Simulation summary

Task: estimate the r2SCAN result for antiperovskite Sr3SnO [Pm-3m].
Answer: volume 27.3 Å³ per atom